| Formula | Symmetry | Theory | Ratio of bulk modulus to shear modulus | Compressional wave velocity [km s⁻¹] | Transverse acoustic velocity [km s⁻¹] | Average acoustic velocity [km s⁻¹] | Debye temperature θD [K] | Minimum lattice thermal conductivity κ_min [W/(m·K)] |
|---|---|---|---|---|---|---|---|---|
| AlPSe4 | P-42c | r2SCAN+rVV10 | 2.00 | 2.93 | 1.60 | 1.79 | 176 | 0.37 |